Simulation summary

[r2SCAN meta-GGA] weberite-type Ca2Sb2O7: density = 5.17 g/cm³, energy above competing phases = -81 meV/atom, cohesive energy = 5.01 eV/atom
[r2SCAN + spin-orbit coupling] MnNiPd6 (P4/mmm): magnetic anisotropy constant = 0.25 MJ/m³, magnetic anisotropy energy = 0.091 meV per magnetic atom, spin magnetisation = 0.71 T
[r2SCAN+rVV10] La3AsO (Pm-3m): formation energy = -1.7 eV per atom
[r2SCAN meta-GGA] V4Fe5Ga (P4/mmm): shear modulus = 92.4 GPa, Young's modulus = 218 GPa, Poisson ratio = 0.18, density = 7.37 g/cm³, hydrostatic bulk modulus = 114 GPa, universal anisotropy index = 0.11
[r2SCAN meta-GGA] MnP-type IrSi: reflectance (450 nm) = 43 %, reflectance (550 nm) = 37 %, reflectance (633 nm) = 36 %, reflectance (650 nm) = 35 %
[r2SCAN meta-GGA] NaLiPtF6 (P-31c): calculated least direct gap with spin-orbit coupling = 3.00 eV
[r2SCAN+rVV10 and r2SCAN] InPSe2S2 (C2): largest shear thickness coupling k2 = 1.9 %, largest clamped film e31f = 0.28 C/m², largest harvesting figure = 0.86 GPa
[HSE06 + spin-orbit coupling] Mg2ZnN2 (I4/mmm), holes: Seebeck coefficient at 600 K (doping 1e+18 per cm³) = 760 μV/K, Seebeck coefficient at 600 K (doping 1e+19 per cm³) = 562 μV/K, Seebeck coefficient at 600 K (doping 1e+20 per cm³) = 364 μV/K, Seebeck coefficient at 600 K (doping 1e+21 per cm³) = 174 μV/K
[r2SCAN meta-GGA] Rh2Pt (Pnma): volume = 14 Å³ per atom
[HSE06 hybrid DFT] Cs2In2O3 (Pnc2): calculated band gap = 2.4 eV
[r2SCAN meta-GGA] NaMgCl3 (R-3): isochoric specific heat at 298 K = 0.759 J/(g K)
[r2SCAN meta-GGA] Sc2WSi2 (P4/mbm): interband ε2 (0.5 eV) = 44, interband ε2 (0.75 eV) = 43, interband ε2 (1 eV) = 28, interband ε2 (1.25 eV) = 21, interband ε2 (1.5 eV) = 17, interband ε2 (2 eV) = 17
[r2SCAN+rVV10 and r2SCAN] Ag2GeTeS2 (Imm2): electron Frohlich coupling = 0.231, electron polaron binding = 5.1 meV, electron polaron mass = 0.11 m_e, hole Frohlich coupling = 0.444, hole polaron binding = 9.5 meV, mean longitudinal polar phonon = 23 meV
[r2SCAN meta-GGA] La3Ir7Ge2 (R-3m): volume = 18 Å³ per atom
[r2SCAN + spin-orbit coupling] Cu2HgGeSeS3 (Cm) (remark: The undoped crystal's own electrons and holes change the coefficient by 10 μV/K or more up to 10¹⁸ per cm³ at 300 K, up to 10¹⁹ at 600 K and up to 10²⁰ at 900 K, and the second set's often at heavier doping and lower temperature too. Those values, of which some even have their sign reversed, hang on the gap, and on giving electrons and holes the same relaxation time. r2SCAN usually makes a gap too narrow. HSE06 gives these bands a gap of 0.95 eV): undoped conductivity over relaxation time (300 K) = 0.023 ×10¹⁸ per Ω m s, undoped conductivity over relaxation time (600 K) = 0.48 ×10¹⁸ per Ω m s, undoped conductivity over relaxation time (900 K) = 1.6 ×10¹⁸ per Ω m s
[r2SCAN meta-GGA] Sc2Mg2Fe (I4/mmm): volume = 21 Å³ per atom